HSE06 + SOC predicts that electrons in the conduction band of BaLi2Si (space group Pmmn) has a highest power factor over relaxation time (300 K) of 2.6 ×10¹⁰ W/(m K² s), a highest power factor over relaxation time (600 K) of 7.7 ×10¹⁰ W/(m K² s) and a highest power factor over relaxation time (900 K) of 16 ×10¹⁰ W/(m K² s).